DFT results

compound, symmetry, theory, result
Ba8Si6Bi, #60, r2SCAN, "electrons per atom (filled shells, Ba 5p) 6.0; band centre from the Fermi level (filled shells, Ba 5p) -14.34 eV; electrons per atom (filled shells, Si 3p) 3.6; electrons per atom (filled shells, Bi 6s) 1.9; band centre from the Fermi level (filled shells, Bi 6s) -10.42 eV; electrons per atom (filled shells, Bi 6p) 4.9"
K8CaTe6, I-42m, r²SCAN+rVV10, "electrons per atom (filled shells, K 3p) 6.0; band centre from the Fermi level (filled shells, K 3p) -13.61 eV; electrons per atom (filled shells, Te 5s) 1.8; band centre from the Fermi level (filled shells, Te 5s) -9.20 eV; electrons per atom (filled shells, Te 5p) 5.2; band centre from the Fermi level (filled shells, Te 5p) -0.73 eV"
Ag2TiTe3, #11, r²SCAN+rVV10, "electrons per atom (filled shells, Ag 4d) 9.8; band centre from the valence band top (filled shells, Ag 4d) -4.97 eV; electrons per atom (filled shells, Ti 3d) 2.8; band centre from the valence band top (filled shells, Ti 3d) -2.25 eV; electrons per atom (filled shells, Te 5s) 1.9; band centre from the valence band top (filled shells, Te 5s) -11.44 eV"
La3Rh4P4, Immm, r2SCAN, "electrons per atom (filled shells, P 3p) 3.5; band centre from the Fermi level (filled shells, P 3p) -4.21 eV"
CsFeTiSe3, #11, r²SCAN+rVV10, "electrons per atom (filled shells, Se 4p) 4.8; band centre from the Fermi level (filled shells, Se 4p) -3.51 eV"
CsBa2NpI8, P2/m, r²SCAN+U, "electrons per atom (filled shells, Cs 5p) 6.0; band centre from the valence band top (filled shells, Cs 5p) -7.39 eV; electrons per atom (filled shells, Ba 5p) 6.0; band centre from the valence band top (filled shells, Ba 5p) -12.76 eV; electrons per atom (filled shells, Np 6d) 1.8; electrons per atom (filled shells, Np 5f) 4.2"
CaAg(SeO4)2, #12, r2SCAN, "electrons per atom (filled shells, Ag 4d) 9.4; band centre from the valence band top (filled shells, Ag 4d) -2.55 eV; electrons per atom (filled shells, Se 4p) 1.4; band centre from the valence band top (filled shells, Se 4p) -5.85 eV; electrons per atom (filled shells, O 2p) 4.9; band centre from the valence band top (filled shells, O 2p) -2.80 eV"
BaGa2Te4, #125, r²SCAN+rVV10, "electrons per atom (filled shells, Ba 5p) 6.0; band centre from the valence band top (filled shells, Ba 5p) -12.95 eV; electrons per atom (filled shells, Ga 4s) 1.1; band centre from the valence band top (filled shells, Ga 4s) -6.47 eV; electrons per atom (filled shells, Ga 4p) 1.9; electrons per atom (filled shells, Te 5s) 1.7"